Formula, Space group, Functional, States at the Fermi level [per eV per atom]
MgMnTiS₄, Imma, r²SCAN, 0.21
rutile platinum(IV) oxide, P4₂/mnm, r²SCAN, 0.27
Ta₂NbFe₈Al, P3m1, r²SCAN, 0.67
Sc₂AgIn, P4/mmm, r²SCAN, 0.77
Ba₃Pt₇Cu₂, R3̄m, r²SCAN, 0.38
MgMnRh2, P4/mmm, r²SCAN, 0.59
NiPtSnO6, P42nm, r2SCAN+U, 0.18
Ni₃Zn, Pmmn, r²SCAN, 0.95
AgCuSe4, P2/c, r²SCAN, 0.098
L12 Cu₃Al, Pm3̄m, r²SCAN, 0.28
Y₂AgAu₆, C2/m, r²SCAN, 0.44
TbGa3, P63/mmc, r²SCAN, 0.25